First-principles data

When amorphous B₂₅Fe₅₇Nb₁₈ is calculated with DFT (r2SCAN) (remark: a learned potential made the glass), the harmonic heat capacity at 500 K is 0.453 kJ/(kg K) and the harmonic heat capacity at 600 K is 0.462 kJ/(kg K).
When amorphous Si₀.₈₇B₀.₁₃OxNy (N/(N+O) = 0.23) is calculated with r2SCAN+rVV10 (remark: a learned potential made the glass), the harmonic heat capacity at 500 K is 0.991 kJ/(kg K) and the harmonic heat capacity at 600 K is 1.06 kJ/(kg K).
When amorphous Si₀.₇₁Ca₀.₂₉O₁.₇₁ is calculated with r2SCAN+rVV10 (remark: a learned potential made the glass), the harmonic heat capacity at 100 K is 0.287 kJ/(kg K), the harmonic heat capacity at 150 K is 0.437 kJ/(kg K), the harmonic heat capacity at 200 K is 0.558 kJ/(kg K), the harmonic heat capacity at 250 K is 0.655 kJ/(kg K), the harmonic heat capacity at 300 K is 0.734 kJ/(kg K) and the harmonic heat capacity at 400 K is 0.852 kJ/(kg K).
When amorphous W50B40N10 is calculated with DFT (r2SCAN) (remark: a learned potential made the glass), the harmonic heat capacity at 100 K is 0.0986 kJ/(kg K), the harmonic heat capacity at 150 K is 0.133 kJ/(kg K), the harmonic heat capacity at 200 K is 0.159 kJ/(kg K), the harmonic heat capacity at 250 K is 0.179 kJ/(kg K), the harmonic heat capacity at 300 K is 0.195 kJ/(kg K) and the harmonic heat capacity at 400 K is 0.216 kJ/(kg K).
We ran DFT (r2SCAN) on amorphous B₁₀Cr₃₂Fe₅₈ (remark: a learned potential made the glass) and found that its harmonic heat capacity at 100 K is 0.250 kJ/(kg K), its harmonic heat capacity at 150 K is 0.345 kJ/(kg K), its harmonic heat capacity at 200 K is 0.396 kJ/(kg K), its harmonic heat capacity at 250 K is 0.427 kJ/(kg K), its harmonic heat capacity at 300 K is 0.445 kJ/(kg K) and its harmonic heat capacity at 400 K is 0.466 kJ/(kg K).
When amorphous Ti₀.₈₃Al₀.₁₇O₁.₉₁₅ is calculated with r2SCAN+rVV10 (remark: a learned potential made the glass), the harmonic heat capacity at 500 K is 0.844 kJ/(kg K) and the harmonic heat capacity at 600 K is 0.878 kJ/(kg K).
When amorphous Ge₅S₃₇Sb₅₈ is calculated with r2SCAN+rVV10 (remark: a learned potential made the glass), the harmonic heat capacity at 100 K is 0.200 kJ/(kg K), the harmonic heat capacity at 150 K is 0.238 kJ/(kg K), the harmonic heat capacity at 200 K is 0.257 kJ/(kg K), the harmonic heat capacity at 250 K is 0.267 kJ/(kg K), the harmonic heat capacity at 300 K is 0.274 kJ/(kg K) and the harmonic heat capacity at 400 K is 0.280 kJ/(kg K).
When amorphous As₁₉S₄₄Se₃₇ is calculated with r2SCAN+rVV10 (remark: a learned potential made the glass), the harmonic heat capacity at 100 K is 0.267 kJ/(kg K), the harmonic heat capacity at 150 K is 0.328 kJ/(kg K), the harmonic heat capacity at 200 K is 0.363 kJ/(kg K), the harmonic heat capacity at 250 K is 0.384 kJ/(kg K), the harmonic heat capacity at 300 K is 0.398 kJ/(kg K) and the harmonic heat capacity at 400 K is 0.412 kJ/(kg K).
We ran DFT (r2SCAN) on amorphous Fe88P12 (remark: a learned potential made the glass; some cells are partly ordered) and found that its harmonic heat capacity at 100 K is 0.247 kJ/(kg K), its harmonic heat capacity at 150 K is 0.338 kJ/(kg K), its harmonic heat capacity at 200 K is 0.386 kJ/(kg K), its harmonic heat capacity at 250 K is 0.413 kJ/(kg K), its harmonic heat capacity at 300 K is 0.429 kJ/(kg K) and its harmonic heat capacity at 400 K is 0.446 kJ/(kg K).
We ran DFT (r2SCAN) on amorphous Fe₅₉Si₁₅Ta₉Zr₁₇ (remark: a learned potential made the glass; some cells are partly ordered) and found that its harmonic heat capacity at 500 K is 0.355 kJ/(kg K) and its harmonic heat capacity at 600 K is 0.359 kJ/(kg K).
We ran r2SCAN+rVV10 on amorphous As29S71 (remark: a learned potential made the glass) and found that its harmonic heat capacity at 100 K is 0.306 kJ/(kg K), its harmonic heat capacity at 150 K is 0.393 kJ/(kg K), its harmonic heat capacity at 200 K is 0.446 kJ/(kg K), its harmonic heat capacity at 250 K is 0.480 kJ/(kg K), its harmonic heat capacity at 300 K is 0.501 kJ/(kg K) and its harmonic heat capacity at 400 K is 0.525 kJ/(kg K).
When amorphous As45Ge20Se35 is calculated with r2SCAN+rVV10 (remark: a learned potential made the glass), the harmonic heat capacity at 500 K is 0.322 kJ/(kg K) and the harmonic heat capacity at 600 K is 0.324 kJ/(kg K).